Simulation summary

At the HSE06 level, the (100) surface of Sr3Ti2VO9 in C2/m (ending in half a plane of O over SrTi, from the bulk band edges) shows a surface EA of 4.4 eV.
According to SG4, a sheet of Bi5SbS4Te5 in Cm (2 layers) has a surface EA of 4.6 eV.
According to HSE06, the (31-42) face of Sr6ScGa(BO3)6 in R-3, no. 148 (terminated by 2 O over Sr2B3O4, from the bulk band edges) has a surface EA of 0.1 eV.
According to PBEsol, a (100) film of Ba2SrS3 (about 11 Å thick ({110} on the underlying cubic axes), with Pb for the outermost Ba) has an EA of 3.7 eV.